Within HSEsol, the scandium copper indium oxide ScCu$_{2}$InO$_{4}$ in P$\bar{3}$m1, trigonal (-3% biaxial strain in the (0001) plane) is found to have a computed smallest valence-to-conduction band gap at the same k-point of 2.927 eV.
Within r2SCAN, wurtzite-derived zinc antimony nitride is found to have an electron effective mass of 0.11 m₀.
Within PBE, the cesium zinc antimonide CsZnSb in P4/nmm, tetragonal is found to have a total magnetic moment per atom of 0.00 μB/atom.
Within PBEsol, ordered AgTe$_{0.25}$S$_{1.75}$ in R3, rhombohedral (wavelength: 633, thickness: 200) is found to have a lowest plasma energy E$_{p}$ over electric-field directions of 4.08 eV, a width of the transparency window above the lowest plasmon of 0.00 eV, a R at 633 nm of 20 %, a plasmonic FOM (−Re ε/Im ε) at 633 nm of 0.00, a color coordinate L* of 54 and an a* (redness/greenness) of 0.00.
Within DD-r2SCANH with spin-orbit coupling, the sodium lithium tungsten oxide NaLi$_{3}$WO$_{5}$ in P$\bar{1}$, triclinic is found to have a difference between the lowest direct and fundamental band gaps (E$_{dir}$ − E$_{g}$) in DD-r2SCANH of 0.04 eV.
Within r2SCAN+rVV10, the rhodium telluride Rh$_{3}$Te$_{8}$ in R$\bar{3}$, rhombohedral is found to have a ρ$_{calc}$ of 8.19 g cm⁻³, an E$_{hull}$ (compound itself excluded from the hull) of -19 meV per atom, a cohesion energy of 3.82 eV atom⁻¹ and a density of states at the Fermi energy of 0.30 per eV per atom.
the calcium gallium chloride CaGa$_{2}$Cl$_{6}$ in R$\bar{3}$, rhombohedral was studied in r2SCAN+rVV10, where its total magnetic moment per atom equals 0.00 μB/atom.
Within r2SCAN, rock-salt cadmium sulphide in Fm$\bar{3}$m, cubic is found to have a total magnetic moment per atom of 0.00 μB/atom.